First-principles data

With PBEsol+DMFT at 600 K, paramagnetic, we obtain for α-Fe2O3 (R-3c) (double counting: following, bands: pbesol, kelvin: 600) a gap of the paramagnet by DMFT of 3.9 eV, a paramagnet's largest lasting local moment along one axis by DMFT of 4.70 μB and a largest instantaneous local moment along one axis by DMFT of 4.73 μB. Experiment gives Fe2O3 (hematite, R-3c) a band gap of 2.2 eV.